First-principles data

## Bi12O16(AsO4) (I23)
r2SCAN results
number of electrons in occupied 4p states per As atom: 1.2
arsenic 4p band centre (filled states only, Fermi level at zero): -7.98 eV
number of electrons in occupied 2p states per O atom: 4.8
oxygen 2p band centre (filled states only, Fermi level at zero): -5.42 eV

## tetragonal Y2Ti2O5Se2 (I4/mmm)
r2SCAN results
electron effective mass: 0.92 m_e

## a-Si–La–O–N (24.4 at.% Si, 12.6 at.% La, 53.5 at.% O and 9.4 at.% N)
r2SCAN+rVV10 results
remark: a learned potential made the glass; this method failed its lab check; its conductivities tend to be low
Allen-Feldman thermal conductivity at 100 K: 0.353 W m-1 K-1
Allen-Feldman thermal conductivity at 150 K: 0.480 W m-1 K-1
Allen-Feldman thermal conductivity at 200 K: 0.571 W m-1 K-1
Allen-Feldman thermal conductivity at 250 K: 0.637 W m-1 K-1
Allen-Feldman thermal conductivity at 400 K: 0.753 W m-1 K-1
Allen-Feldman thermal conductivity at 500 K: 0.795 W m-1 K-1

## Ti6Rh7Al16 (Fm-3m)
r2SCAN results
remark: the magnetic order is undecided
maximum magnetic moment on an individual atom: 0.08 μB
saturation magnetisation μ_0M_s: 0.02 T
magnitude of the spin polarization at the Fermi level: 8 %
energetic preference for ferromagnetism over the lowest-lying alternative ordering: 0.0 meV per magnetic atom

## orthorhombic Sr3RhSb2 (Pnma)
r2SCAN+rVV10 results
Sr 4d partial density of states at the Fermi level per eV per Sr atom: 0.17
Rh 4d partial density of states at the Fermi level per eV per Rh atom: 0.95
Sb 5s partial density of states at the Fermi level per eV per Sb atom: 0.014
Sb 5p partial density of states at the Fermi level per eV per Sb atom: 0.37

## trigonal Mg3Cd2HgSe6 (P3m1)
PET-MAD-S 1.6 (machine-learned potential) results
elastic stiffness constant C44: 15.10 GPa
VRH Poisson's ratio: 0.342
longitudinal acoustic velocity (polycrystalline average): 3.812 km/s
S-wave velocity of the polycrystalline material: 1.866 km/s
Debye temperature from elastic wave velocities: 206.2 K

## hexagonal AgCoS2 (P63/mmc)
r2SCAN results
bulk-to-shear modulus ratio: 3.00
P-wave velocity V_P: 5.09 km/s
shear sound velocity: 2.45 km/s
average acoustic velocity: 2.75 km/s
characteristic Debye temperature Θ: 318 K
minimum lattice thermal conductivity κ_min: 0.84 W m-1 K-1

## orthorhombic SrCuScTe3 (Cmcm)
r2SCAN+rVV10 results
K_0: 47 GPa

## monoclinic AgGaTeSe (Cc), missing tellurium atom
HSE06 results
(2+/0) thermodynamic transition level above the valence band edge: 0.45 eV
(2+/0) thermodynamic transition level below the conduction band edge: 0.84 eV
(0/-) thermodynamic transition level above the valence band edge: 0.92 eV
(0/-) thermodynamic transition level below the conduction band edge: 0.37 eV
(-/2-) thermodynamic transition level above the valence band edge: 1.17 eV
(-/2-) thermodynamic transition level below the conduction band edge: 0.13 eV

## monoclinic CsK6Lu7Hf5O24 (C2/m)
r2SCAN results
V/N: 17.4 Å³ per atom

## ScTi5Ir6 (Immm)
r2SCAN results
K_0: 230 GPa

## monoclinic Sr2Zn2Si (C2/m)
r2SCAN results
average Bader charge of Sr: 1.33 e
average Bader charge of Zn: -0.68 e
average Bader charge of Si: -1.29 e

## tetragonal LiSr2Pt4Si3 (P-4m2)
r2SCAN results
reflectance dip wavelength: 400 nm
dip reflectance: 36 %

## trigonal Ni3PdPt2O9 (P3c1)
r2SCAN+U results
maximum magnetic moment on an individual atom: 1.65 μB
saturation magnetisation μ_0M_s: 0.00 T
energetic preference for ferromagnetism over the lowest-lying alternative ordering: -23 meV per magnetic atom

## monoclinic Mg3TeSe2 (Cc)
Boltzmann equation in r2SCAN+rVV10 results
relative coherence contribution to the lattice thermal conductivity at 300 K (BTE, r2SCAN): 1.19 %
highest-to-lowest directional ratio of lattice thermal conductivity κ_l at 300 K obtained by solving the BTE with r2SCAN force constants: 1.17
κ_lat along the lowest-conductivity axis (T = 300 K, r2SCAN+rVV10): 8.80 W m-1 K-1
average phonon linewidth-to-frequency ratio at 300 K from the Boltzmann transport equation with r2SCAN: 0.71 %
isotropic average of the lattice thermal conductivity tensor at 300 K (Boltzmann transport, r2SCAN meta-GGA): 9.67 W m-1 K-1

## monoclinic Sr2In2O5 (C2/m), lithium atom occupying a strontium lattice site
r2SCAN with HSE06 band edges results
remark: further charges may be stable
number of unpaired spins in charge state 0: 1
number of unpaired spins in charge state -1: 0.00

## rhombohedral CaSnO3 (R-3)
r2SCAN results
linear thermal expansion coefficient α_a at 300 K: 5.5 ppm/K
coefficient of linear thermal expansion (CLTE) parallel to b at 300 K: 5.5 ppm/K
α_c(300 K): 9.5 ppm/K

## monoclinic AgNbO4 (P21/c)
r2SCAN results
V/N: 11.7 Å³ per atom

## rhombohedral PbHgO2(0001) surface (R-3m), against: Si
r2SCAN+rVV10 results
remark: a learned potential puts a cut that couldn't be used 0.32 J/m² lower; the crystal distorts in a learned potential
surface semi-local DFT ionization potential (IP): 4.19 eV
surface semi-local DFT electron affinity (EA): 2.88 eV

## rhombohedral MgTiN2(10-14) surface (R-3m)
HSE06, as a correction to r2SCAN+rVV10 results
surface IP (HSE06, most stable facet): 4.55 eV
surface electron affinity (EA) from the HSE06 hybrid functional: 3.27 eV

## tetragonal Cs2CuCl5 (I4mm)
r2SCAN+rVV10 results
energy above the ground-state hull: 36 meV/atom
E_coh per atom: 3.05 eV/atom
D_calc: 3.38 g/cm^3

## Fe15Rh (Pm-3m)
r2SCAN results
C11: 228 GPa
C12: 161 GPa
C44: 87.2 GPa

## hexagonal MgAg3 (P63/mmc)
HSE06 results
computed E_g: 0.00 eV

## hexagonal TaFe2 (P63/mmc)
r2SCAN results
reflectance (λ = 450 nm): 58 %
reflectance (λ = 550 nm): 62 %
reflectance (λ = 633 nm): 59 %
reflectance (λ = 650 nm): 59 %